With r2SCAN+rVV10, we obtain for Mg3Sb2(0001) on top of RbTmO2(10-14) a work of separation of 1.01 J/m², a shortest distance across of 1.96 Å and an interface dipole of 2.05 eV. Calculations on triclinic RbBiH2F8 (space group No. 2) with r2SCAN+rVV10 shifted to the HSE06 gap yield a refractive index at long wavelengths of 1.47, an electronic permittivity of 2.16, a refractive index at 589 nm of 1.49, a birefringence at long wavelengths of 0.043, a birefringence at 589 nm of 0.044 and a Abbe number of 46. Calculations on monoclinic Mg2O(SO4) (space group No. 12) with r2SCAN yield a field gradient Vzz (S) of -1.06 ×10²¹ V/m², a field gradient's asymmetry (S) of 0.69, a quadrupole coupling size (S) of 1.78 MHz and a highest NQR line (S) of 0.956 MHz. With r2SCAN, we obtain for tetragonal Pt5HgP (space group No. 123) a computed band gap of 0.00 eV.